r2SCAN with HSE06 band edges predicts that Al₃Nb on an a-ZrO₂ substrate (remark: a learned potential made the glass; doubtful) has a p-SBH of 4.18 eV.
r2SCAN+rVV10 with HSE06 band edges gives cubic PbSe (100) covered by rock-salt ThSe (100) (remark: this method failed a lab check: a barrier's change between two metals on one substrate) a p-SBH of 1.16 eV.